{"formula": "TiTaCu₂", "sg": "Fm-3m", "xc": "EAM (force field)", "lowest zone-center optical phonon frequency (negative if imaginary) [1/cm]": 171.3}
{"formula": "YPS4", "sg": "I-4", "case": "on the lattice of InPS4", "xc": "PBEsol", "lowest zone-center optical phonon frequency (negative if imaginary) [1/cm]": 36.88}
{"formula": "TiMoZrC", "sg": "P6₃mc", "xc": "PBEsol", "lowest zone-center optical phonon frequency (negative if imaginary) [1/cm]": -63.94}
{"formula": "Sb₂SeTe₂", "case": "two-dimensional crystal", "xc": "PET-MAD-S 1.6 (machine-learned potential)", "lowest zone-center optical phonon frequency (negative if imaginary) [1/cm]": 41.28}
{"formula": "NaNbSe2", "sg": "P63/mmc", "xc": "PBEsol", "lowest zone-center optical phonon frequency (negative if imaginary) [1/cm]": 39.53, "mean phonon thermal conductivity κph at a temperature of 300 K [W/(m K)]": 8.721, "κL perpendicular to c at room temperature [W/(m K)]": 11.11, "κL along the c axis at room temperature [W/(m K)]": 3.952, "κl,avg (300 K, no isotope scattering) [W/(m K)]": 9.019}
{"formula": "omega-titanium", "case": "under an applied pressure of 6 GPa", "xc": "LDA", "lowest zone-center optical phonon frequency (negative if imaginary) [1/cm]": 136.6}
{"formula": "Ba₂ZrPbO₆", "sg": "P4/mmm", "xc": "SevenNet-0 (machine-learned potential)", "lowest zone-center optical phonon frequency (negative if imaginary) [1/cm]": 64.12}
{"formula": "Y2C", "sg": "R-3m", "case": "-3% uniaxial strain along [0001]", "xc": "r2SCAN", "lowest zone-center optical phonon frequency (negative if imaginary) [1/cm]": 130.6}